Na6ZnBr8 in Fm-3m by r²SCAN+rVV10 -> volume of the unit cell (60 atoms) 1594 Å³, volume per atom 26.57 Å³
D019 WIr3 by r²SCAN+D3(BJ)-ATM -> unit cell volume (Z = 2) 115.1 Å³, volume per atom 14.38 Å³
K2BiUO6 in P4/m by r2SCAN -> conventional cell volume (Z = 2) 314.4 Å³
RbK2BiCl6 in R3 by r²SCAN+rVV10 -> conventional cell volume (hexagonal axes, Z = 3) 1021 Å³
VO (vanadium monoxide) in P6_3/mmc by r²SCAN+U -> unit-cell volume 39.96 Å³, number of formula units Z 2
TlTaF6 in R-3m by PET-MAD-S 1.6 (machine-learned potential) -> conventional cell volume (hexagonal axes) 402.9 Å³, number of formula units Z 3
KPrS2 in R-3m by CHGNet 0.3.0 (machine-learned potential) -> conventional cell volume (hexagonal axes) 345.3 Å³, number of atoms in the cell 12
K2FeIO6 in Fm-3m by PBE -> volume of the conventional unit cell (40 atoms) 503.2 Å³, volume per atom 12.58 Å³
ScCuSb in P6_3mc by PBEsol -> unit cell volume (18 atoms) 353.5 Å³, volume per atom 19.64 Å³
Nb6VW2 in C2/m by r2SCAN -> unit-cell volume 304.9 Å³, number of atoms in the cell 18
SnSiGeO6 in P1 by r2SCAN -> cell volume (Z = 1) 129.1 Å³
KAsO2 (potassium arsenite) in Pbcm by r2SCAN -> cell volume V 288.2 Å³, number of formula units Z 4
InAl5N6 in R32 by LDA -> unit cell volume (hexagonal axes) 375.3 Å³, number of formula units Z 3, volume per atom 10.42 Å³
Ti2Mo2CN in Imm2 by r2SCAN -> volume of the unit cell 151.8 Å³, number of formula units Z 2, volume per atom 12.65 Å³
HfSnO4 in P2_12_12 by r²SCAN+rVV10 -> cell volume 143.4 Å³, number of formula units Z 2, volume per atom 11.95 Å³
L12 ZrIr3 in Pm-3m by optB88-vdW -> cell volume V (Z = 1) 63.09 Å³
Ga2V4O11 in P-1 by r²SCAN+U -> unit cell volume 339.0 Å³, number of atoms in the cell 34
La3Cu2Zn4 in C2/m by PBEsol -> unit cell volume 374.9 Å³, number of formula units Z 2
HfVN2 in P-6m2 by PBE -> unit cell volume (Z = 1) 41.50 Å³
C3H3O3N3 in R32 by optB86b-vdW -> conventional cell volume (hexagonal axes) 361.1 Å³, number of formula units Z 3
Ge3Si4C3 in R3m by r2SCAN -> cell volume V (hexagonal axes, Z = 3) 449.6 Å³, volume per atom 14.99 Å³
MgPd5Cd2 in I4/mmm by r2SCAN -> unit cell volume (16 atoms) 257.1 Å³
CaSbF5 in Cc by r2SCAN -> cell volume V (28 atoms) 464.8 Å³
TlGaPAs in Pmm2 by PET-OMat-S (machine-learned potential) -> conventional cell volume 104.2 Å³, number of atoms in the cell 4